Simulation summary

Formula; Space group; System; Theory; Remark; Result; experimental value
BaB2S3O13; Pnma; at 300 K; DFT (r2SCAN); -; isochoric heat capacity 1.91 MJ/(m³ K); -
InBAs2; R3m, rhombohedral; -; MACE-MPA-0 (machine-learned potential); -; volume 21.4 Å³/atom; -
AgScS2; P-3m1, trigonal; -; DFT (r2SCAN); -; "rms displacement at 298 K (Ag, c) 0.116 Å; rms displacement at 298 K (Ag, perpendicular to c) 0.222 Å; rms displacement at 298 K (Sc, c) 0.099 Å; rms displacement at 298 K (Sc, perpendicular to c) 0.091 Å; rms displacement at 298 K (S, c) 0.100 Å; rms displacement at 298 K (S, perpendicular to c) 0.092 Å"; -
Pd5Au(100) slab; C2/m, monoclinic; t_film = 4.5 Å; MVS; -; density of states within about 0.2 eV of the Fermi level 2.112 states/eV per atom; -
AuAl2/SiGe(110); -; -; r2SCAN with HSE06 band edges; this method failed its lab check; "electron barrier 0.79 eV; hole barrier 0.25 eV"; -
CsAlF4·2H2O; C2/c, monoclinic; -; DFT (r2SCAN); -; bulk modulus 33 GPa; -
Ti3NiSi3; C2/m, monoclinic; -; DFT (r2SCAN); -; elastic constant (C46) 12.2 GPa; -
Ta3W3Cr2; Immm, orthorhombic; at the lattice parameters of Ta3W3Mo2; DFT (r2SCAN); -; "mean distance to the nearest neighbour 2.673 Å; mean distance from the Cr site to its 8 nearest neighbours 2.721 Å"; -
KRhNpSe3; P21/m, monoclinic; -; r2SCAN+rVV10; -; net magnetic moment 0.00 μB/atom; -
La2Pd6Sn; P-3m1, trigonal; -; DFT (r2SCAN); -; "nearest neighbours (Pd–Sn) 2.65 Å; nearest neighbours (La–Pd) 3.01 Å"; -
Zn4TeSe3; P-43m, cubic; missing Te atom (v_Te); hybrid DFT (HSE06); further charges may be stable; "transition level above valence band (+2/0) 1.12 eV; transition level below conduction band (+2/0) 1.00 eV; transition level above valence band (0/-2) 2.08 eV; transition level below conduction band (0/-2) 0.05 eV"; -
Sr2GeS4(010) slab; P21/m, monoclinic; -; DFT (r2SCAN); -; surface energy 0.36 J/m2; -
brookite TiO2; Pbca, orthorhombic; +1.5% strain along [100], no Poisson relaxation; DFT (r2SCAN); -; "mean distance to the nearest neighbour 1.899 Å; shortest distance from O to its first shell of neighbours 1.879 Å; longest distance from O to its first shell of neighbours 2.057 Å"; -
RbBi3S5; Pnma, orthorhombic; -; r2SCAN+rVV10; -; "bulk over shear modulus 2.43; longitudinal sound speed 3.11 km/s; transverse sound speed 1.60 km/s; mean sound speed 1.80 km/s; Debye temperature 176 K; minimum lattice thermal conductivity 0.38 W/(m K)"; -
A-Gd2O3; -; -; hybrid DFT (HSE06); -; computed band gap 5.58 eV; Gd2O3 (Ia-3): band gap 5.3 eV (approximate)
Mn3NiAs; P-4m2, tetragonal; -; DFT (r2SCAN); -; volume 18.5 Å³/atom; -
amorphous Ba36Al35Hf29 oxide; -; -; r2SCAN+rVV10; a learned potential made the glass; "Cahill-Pohl minimum thermal conductivity at 300 K 0.71 W/(m K); Cahill-Pohl minimum thermal conductivity at high temperature 0.76 W/(m K); longitudinal speed of sound 4.18 km/s; transverse speed of sound 2.20 km/s"; -
Cu4SiGeTe6; Cm, monoclinic; -2.4% (100) biaxial strain; DFT (r2SCAN); -; "lattice constant a 7.364 Å; lattice constant b 12.28 Å; lattice constant c 7.112 Å; density 6.061 g/cm³; mean distance to the nearest neighbour 2.524 Å; shortest distance from Ge to its first shell of neighbours 2.576 Å"; -
NaInSe2; R-3m; -; r2SCAN+SOC; -; "undoped conductivity over relaxation time (a, 900 K) 0.0032 ×10¹⁸ per Ω m s; undoped conductivity over relaxation time (c, 900 K) 0.0015 ×10¹⁸ per Ω m s"; -
TaPt2 on AlGaN2(0001); -; -; r2SCAN with HSE06 band edges; this method failed its lab check; "electron barrier 1.34 eV; hole barrier 2.84 eV"; -
Ba5Zn5Ga2; C2/m, monoclinic; -; DFT (r2SCAN); -; "resistivity times mean free path along worst axis 56.7 ×10⁻¹⁶ Ω m²; spin polarisation of current 4 %"; -
Ti3Pd2Pt3; Immm, orthorhombic; -; DFT (r2SCAN); -; "electrons per atom (filled shells, Ti 3d) 2.8; band centre from the Fermi level (filled shells, Ti 3d) -2.69 eV; electrons per atom (filled shells, Pd 4d) 9.2; band centre from the Fermi level (filled shells, Pd 4d) -3.49 eV; electrons per atom (filled shells, Pt 5d) 8.9; band centre from the Fermi level (filled shells, Pt 5d) -4.11 eV"; -
Pb2CrCl6; P21/c, monoclinic; -; r2SCAN+U+rVV10; -; mean spins with what they induce (Cr) 4 μB; -
CsBaMg2F7; P4/mmm, tetragonal; -; r2SCAN shifted to the HSE06 gap; -; "onset of direct absorption at 1 per μm 8.53 eV; computed onset above band gap 0.13 eV; onset of direct absorption at 10 per μm 10.05 eV; direct absorption at 589 nm 0.00 per μm; efficiency of an ideal solar cell 0.5 μm thick by direct absorption 0.0 %"; -